When SrMo2O16P4 [P21/c] is calculated with r2SCAN+U, the average phonon frequency of the Sr atoms is 113 cm-1, the average phonon frequency of the Mo atoms is 266 cm-1, the average phonon frequency of the P atoms is 640 cm-1 and the average phonon frequency of the O atoms is 513 cm-1. When RuV3Zr2 [P63/mmc] is calculated with r2SCAN, the average phonon frequency of the Zr atoms is 167 cm-1, the average phonon frequency of the V atoms is 208 cm-1 and the average phonon frequency of the Ru atoms is 170 cm-1. We ran r2SCAN on AuBaF6 [P-1] and found that its average phonon frequency of the Ba atoms is 91 cm-1, its average phonon frequency of the Au atoms is 168 cm-1 and its average phonon frequency of the F atoms is 281 cm-1. We ran r2SCAN on Ru2SbAs3 [Pm] and found that its average phonon frequency of the Ru atoms is 200 cm-1, its average phonon frequency of the Sb atoms is 166 cm-1 and its average phonon frequency of the As atoms is 199 cm-1. We ran r2SCAN on ZnP3O9 [Cc] and found that its centroid of the phonon DOS is 491 cm-1, its Debye temperature θ_D from the average phonon frequency is 943 K, its width of the largest phonon bandgap is 169 cm-1, its energy of zero-point lattice vibrations is 91.4 meV/atom and its mass-specific isochoric heat capacity at 298 K is 0.701 J/(g K). When CuBa4Sb3O12 [Im-3m] is calculated with r2SCAN, the average phonon frequency of the Ba atoms is 106 cm-1, the average phonon frequency of the Cu atoms is 114 cm-1, the average phonon frequency of the Sb atoms is 227 cm-1 and the average phonon frequency of the O atoms is 360 cm-1. We ran r2SCAN+rVV10 on Sr4SiP4 [P42/nmc] and found that its average phonon frequency of the Sr atoms is 113 cm-1, its average phonon frequency of the Si atoms is 335 cm-1 and its average phonon frequency of the P atoms is 227 cm-1. When Ag4TeSe5 [I4/m] is calculated with r2SCAN, the average phonon frequency of the Ag atoms is 87 cm-1, the average phonon frequency of the Te atoms is 114 cm-1 and the average phonon frequency of the Se atoms is 104 cm-1. When HfGe [Fm-3m] is calculated with r2SCAN, the average phonon frequency of the Hf atoms is 116 cm-1 and the average phonon frequency of the Ge atoms is 200 cm-1. We ran r2SCAN+U on RhFeZnO4 [Imma] and found that its average phonon frequency of the Zn atoms is 183 cm-1, its average phonon frequency of the Fe atoms is 236 cm-1, its average phonon frequency of the Rh atoms is 254 cm-1 and its average phonon frequency of the O atoms is 472 cm-1. When MgCaSe2 [R-3m] is calculated with r2SCAN, the average phonon frequency of the Ca atoms is 181 cm-1, the average phonon frequency of the Mg atoms is 188 cm-1 and the average phonon frequency of the Se atoms is 132 cm-1. We ran r2SCAN on Al2Zn2Ba [I4/mmm] and found that its average phonon frequency of the Ba atoms is 94 cm-1, its average phonon frequency of the Zn atoms is 122 cm-1 and its average phonon frequency of the Al atoms is 199 cm-1. When Zn2MnP2O8 [P21/c] is calculated with r2SCAN+U, the average phonon frequency of the Zn atoms is 181 cm-1, the average phonon frequency of the Mn atoms is 183 cm-1, the average phonon frequency of the P atoms is 642 cm-1 and the average phonon frequency of the O atoms is 507 cm-1. When Gd2CF2 [P-3m1] is calculated with r2SCAN, the average phonon frequency of the Gd atoms is 126 cm-1, the average phonon frequency of the C atoms is 414 cm-1 and the average phonon frequency of the F atoms is 269 cm-1. We ran r2SCAN+U on VMgSrF6 [P-31c] and found that its average phonon frequency of the Sr atoms is 137 cm-1, its average phonon frequency of the Mg atoms is 352 cm-1, its average phonon frequency of the V atoms is 265 cm-1 and its average phonon frequency of the F atoms is 282 cm-1. When Rb2AgNbS4 [Fddd] is calculated with r2SCAN+rVV10, the average phonon frequency of the Rb atoms is 66 cm-1, the average phonon frequency of the Ag atoms is 84 cm-1, the average phonon frequency of the Nb atoms is 224 cm-1 and the average phonon frequency of the S atoms is 227 cm-1.